## Nb-Rh-Zn compound Nb3Rh4Zn [Pmma]
r²SCAN results
E_form: -0.46 eV per atom

## Zr-Pd-Au compound Zr2PdAu [Pmc21]
r²SCAN results
44 component of the elastic stiffness tensor in Voigt notation: 14.9 GPa
55 component of the elastic stiffness tensor in Voigt notation: 63.2 GPa
66 component of the elastic stiffness tensor in Voigt notation: 71.9 GPa

## Ba-In-Sn compound BaIn11Sn [C2/m]
r²SCAN results
calculated band gap including spin-orbit coupling: 0.00 eV

## La-Mg-Al compound La3Mg4Al2 [C2/m]
r²SCAN results
width of the photon-energy range with hyperbolic dispersion: 0.00 eV
mean interband ε″ (800–2500 nm): 36